First-principles data

According to r2SCAN, Fe$_{3}$Se$_{4}$ (No. 227) (remark: not the ground state) has a total spin moment of 9.87 μB/formula unit. According to r2SCAN, Er$_{2}$GaAl$_{3}$ (No. 166) (remark: 4f moments left out) has a total spin moment of 0.00 μB/formula unit. According to r2SCAN, CuCdAlTe$_{3}$ (No. 122) has a total spin moment of 0.00 μB/formula unit. At the r2SCAN level, WRh$_{2}$ (No. 71) shows a total spin moment of 0.00 μB/formula unit.